- GeN in #58: DFT-r2SCAN unit cell volume (Z = 4) 116.7 Å³
- TiO2 in #154: DFT-PBE unit cell volume 180.2 Å³, number of atoms in the cell 9
- Li2TlAsSe4 in #121: AM05 cell volume (Z = 2) 401.8 Å³
- Ti6Nb3NiPd2 in #65: PET-OMat-S (machine-learned potential) cell volume (Z = 2) 390.7 Å³